First-principles data

Q: What does r2SCAN give for AuIn6Sn2 (P-62m)?
A: The Au 5d PDOS per atom integrated over occupied states is 9.6, the occupied Au 5d band center relative to the Fermi level is -5.27 eV, the In 5s PDOS per atom integrated over occupied states is 1.4, the occupied In 5s band center relative to the Fermi level is -4.66 eV, the In 5p PDOS per atom integrated over occupied states is 1.7 and the occupied In 5p band center relative to the Fermi level is -3.85 eV.

Task: estimate the r2SCAN result for Sr2Cr2O5 (Pmmm) (spins alternating (001) planes) (remark: doubtful).
Answer: average DOS within approximately ±0.2 eV of the Fermi level 0.415 states/eV per atom, spin polarization ratio near the Fermi energy -11.91 % and largest single-site spin moment (m_max) 3.152 Bohr magnetons

Q: What does r2SCAN+rVV10 give for Sn₂Ge₄Te₇ (R-3m)?
A: The plasma frequency is 2.30 eV, the root-mean-square Fermi velocity is 3.78 ×10⁵ m/s, the ρλ is 37.7 ×10⁻¹⁶ Ω m², the lowest Drude plasma frequency is 1.54 eV, the largest intraband plasma frequency is 2.60 eV and the ρλ product along the best axis is 29.8 ×10⁻¹⁶ Ω m².

Q: What does OFR2 give for Ca₂Cu₂PAs (P-6m2)?
A: The R at 589 nm is 49.14 %, the n at 589 nm is 4.597, the extinction coefficient at 589 nm is 2.197, the n at 193 nm is 1.925 and the extinction coefficient at 193 nm is 1.897.

Task: estimate the HSE06 result for palladium(IV) fluoride (PdF₄) (P2/c).
Answer: computed energy band gap 3.11 eV

Q: What does r2SCAN give for RuPd₇Pt₄ (P-3m1)?
A: The Ru 4d PDOS per atom integrated over occupied states is 7.1, the occupied Ru 4d band center relative to the Fermi level is -2.84 eV, the Pd 4d PDOS per atom integrated over occupied states is 9.2, the occupied Pd 4d band center relative to the Fermi level is -2.76 eV, the Pt 5d PDOS per atom integrated over occupied states is 8.9 and the occupied Pt 5d band center relative to the Fermi level is -3.26 eV.

Q: What does r2SCAN+rVV10 give for ordered Ba₀.₂Sr₀.₈Te (I4/mmm)?
A: The electric field gradient (EFG) V_zz at barium nuclei is 3.09 ×10²¹ V/m², the asymmetry parameter of the electric field gradient at Ba is 0.00, the unsigned quadrupole coupling constant (QCC) of Ba is 17.7 MHz and the max. NQR freq. (Ba) is 8.83 MHz.

Q: What does r2SCAN give for SrLa₄Si₃O₁₃ (P6₃)?
A: The ΔH_f is -3.56 eV atom⁻¹.

Task: estimate the PBEsol result for Sr₂Ag (Pnnm).
Answer: minimum optical phonon frequency ω_min at the Γ point (imaginary modes negative) 39.48 cm⁻¹

Q: What does MVS give for RaNiBr₆ (R-3m)?
A: The average DOS within approximately ±0.2 eV of the Fermi level is 0.449 states/eV per atom.

Task: estimate the r2SCAN+U result for AcMo₃(BO₃)₄ (R32).
Answer: electric field gradient (EFG) V_zz at actinium nuclei -12.1 ×10²¹ V/m², asymmetry parameter of the electric field gradient at Ac 0.03, electric field gradient (EFG) V_zz at molybdenum nuclei 1.96 ×10²¹ V/m², asymmetry parameter of the electric field gradient at Mo 0.84, unsigned quadrupole coupling constant (QCC) of Mo 1.04 MHz and max. NQR freq. (Mo) 0.284 MHz

Q: What does r2SCAN+rVV10 give for δ-NbN(100) deposited on RbLaSe₂(10-14) (remark: this method failed a lab check: work of separation)?
A: The work of interfacial separation is 0.848 J m-2.

Task: estimate the r2SCAN result for KBS₂O₈ (P4/ncc) (at 300 kelvin).
Answer: lattice thermal conductivity κ_L 1.9 W/mK, k_L (no isotope scattering) 2.0 W/mK, lattice thermal conductivity including grain-boundary scattering (100 nm grains) 1.6 W/mK, lattice thermal diffusivity 0.99 mm²/s, isochoric heat capacity per unit volume 1.97 MJ/(m³ K) and anharmonic phonon line width in % of frequency (heat-capacity-weighted average) 2.6

Q: What does HSE06+SOC give for holes in AgCd₂GaSe₄ (I-42m)?
A: The S at carrier concentration 1e+18 cm⁻³ and T = 600 K is 607 uV/K, the S at carrier concentration 1e+19 cm⁻³ and T = 600 K is 411 uV/K, the S at carrier concentration 1e+20 cm⁻³ and T = 600 K is 231 uV/K and the S at carrier concentration 1e+21 cm⁻³ and T = 600 K is 100 uV/K.

Q: What does r2SCAN+rVV10 give for LaHBr2 (P63/mmc) (at 300 K)?
A: The median mean free path (MFP) of heat-conducting phonons is 40 nm, the median speed of heat-carrying phonons is 2.2 km s⁻¹ and the thermal-conductivity-weighted median phonon lifetime is 17 ps.

Q: What does LDA (VWN) give for cubic Laves phase TaCo₂?
A: The total magnetic moment per atom is 0.20 μB per atom.

Task: estimate the HSE06 result for RbAgO₂(100) (Cmcm) (9.3 Å thick film).
Answer: conduction band minimum below the vacuum level 2.38 eV

Q: What does r2SCAN shifted to the HSE06 gap give for Ag₃PoF₇ (Cm)?
A: The refractive index (589 nm, nearly ⊥ bc plane) is 1.79, the real part of the refractive index for E ∥ b at 589 nm is 1.80 and the n(589 nm) at 5° from c is 1.83.

Task: estimate the HSE06 result for K₂CoF₂Br₂ (C2/m).
Answer: largest single-site spin moment (m_max) 2.630 Bohr magnetons

Task: estimate the r2SCAN+U result for NaLiNpBr6 (P-31c).
Answer: energy above the convex hull 0.0 meV atom⁻¹ and D_calc 4.43 g/cm³

Q: What does r2SCAN give for Pd₆Cu₅Ge (Cmmm)?
A: The K_0 is 174 GPa.

Q: What does r2SCAN+U give for Zn₂Mn₃O₈ (C2/m)?
A: The magnetization is 0.79 T.

Q: What does r2SCAN give for Pu3PbH (Pm-3m)?
A: The shortest Pu–H distance is 2.44 Å and the shortest Pu–Pb distance is 3.45 Å.

Q: What does LDA give for Hf₂TiSiC₄ (P3m1)?
A: The volume per atom is 13.4 Å³/atom.